First-principles data

Within r2SCAN+rVV10, monoclinic Na3Ba2NpSe6 (sodium barium neptunium selenide) (C2/m) is found to have an electron effective mass of 2.80 m_e.

orthorhombic Ba2Au3Si (barium gold silicide) (Pmm2) was studied in DFT (r2SCAN), where its interband contribution to ε_2 at 0.5 eV equals 37, its interband contribution to ε_2 at 0.75 eV equals 21, its interband contribution to ε_2 at 1 eV equals 17, its interband contribution to ε_2 at 1.25 eV equals 17, its interband contribution to ε_2 at 1.5 eV equals 17 and its interband contribution to ε_2 at 2 eV equals 15.